Computed values

B2 YIn (Pm-3m); DFT (PBEsol); volume of the conventional unit cell (Z = 1) 50.86 Å³
Ti2Ni2GeSi (P4mm); MACE-MPA-0 (machine-learned potential); conventional cell volume 82.86 Å³; number of atoms in the cell 6
B3N2Sb (P3m1); PET-OMat-S (machine-learned potential); cell volume (Z = 1) 59.41 Å³
monoclinic Y2GaSi2 (C2/m); PET-OMAD-S (machine-learned potential); conventional cell volume 198.3 Å³; number of atoms in the cell 10